Computed values

Compound & Space group & Case & Method & Remark & Result & observed \\
\hline
Sn$_{11}$AsS$_{24}$ & R-3 & - & r2SCAN+rVV10 & - & incompressibility 36 GPa & - \\
BaMnCoP2 & I-4m2 & - & DFT-HSE06 & - & lowest optical-branch frequency at the BZ center (negative for an imaginary mode) 99.25 1/cm & - \\
CaLa$_4$Si$_3$O$_{13}$ & P6$_3$ & - & DFT-r2SCAN & signs depend on the cell's orientation & electronic part of the linear electro-optic coefficient r$_{33}$ 0.30 pm/V; electronic part of the linear electro-optic coefficient r$_{13}$ -0.16 pm/V; electronic part of the linear electro-optic coefficient r$_{41}$ 0.00 pm/V; electronic part of the linear electro-optic coefficient r$_{51}$ -0.16 pm/V & - \\
stannite Cu$_2$ZnSiS$_4$ & - & Si$_\text{Zn}$ defect & r2SCAN with HSE06 band edges & - & no-phonon line energy for electron trapping by the defect in charge state +1 1.40 eV; relaxation energy E$_{rel}$ (electron capture, initial charge +1) 0.59 eV; average phonon energy ⟨ħω⟩ for electron trapping at a defect of charge +1 35 meV; lower limit on the Huang–Rhys factor for electron capture by a center of charge +1 16.8; configuration-coordinate crossing-point barrier for electron capture by the +1 charge state 0.28 eV; emission peak energy for radiative electron capture in charge state +1 0.81 eV & - \\
Hg2Cr2O8·H2O & C2/c & - & r2SCAN+rVV10 & - & energy above the convex hull 1 meV/atom; cohesive energy 3.92 eV per atom; ρ 5.74 g/cc; DFT+SOC formation energy -1.293 eV per atom & HgCrO4(H2O)0.5 (alloy, monoclinic, C2/c): density = 5.51 g/cm³ \\
NaCuCo$_2$F$_8$ & Cmmm & - & r2SCAN+U & - & cell volume per atom 12 Å³/atom & - \\
Sr2MgRh3Zn4 & P-4m2 & - & DFT-r2SCAN & - & mean Bader atomic volume of strontium 18.3 Å³; mean Bader atomic volume of magnesium 7.3 Å³; mean Bader atomic volume of rhodium 25.8 Å³; mean Bader atomic volume of zinc 18.5 Å³ & - \\
tetragonal SnF$_4$(001)/orthorhombic YCuS$_2$(100) & - & - & r2SCAN+rVV10 & - & W$_{sep}$ 0.558 J/m2; shortest film–substrate distance 2.24 Å; interface dipole potential 1.54 eV & - \\
Ag$_6$TiF$_{12}$ & R-3 & - & DFT-r2SCAN & - & density of states at the Fermi level 0.44 per eV per atom & - \\
glassy 51.2Al$_2$O$_3$·34.6GeO$_2$·6.3P$_2$O$_5$·7.9SiO$_2$ & - & - & r2SCAN+rVV10 & a learned potential made the glass & mass density 3.386 g/cc; Young's modulus (Y) 118.825 GPa; mean coordination of the cations 4.532; average bond length 1.782 Å; formation energy -2.761 eV per atom & - \\
Pd$_6$SeS & C2/m & superlattice with a 2 + 2 repeat & DFT-HSE06 & - & formation enthalpy -0.4 eV per atom & - \\
monoclinic InGa$_3$N$_4$(010) [wurtzite (11-20)]/tetragonal Sr$_4$As$_2$O(001) & - & - & r2SCAN+rVV10 & - & W$_{sep}$ 1.15 J/m2; shortest film–substrate distance 2.46 Å; interface dipole potential 1.09 eV & - \\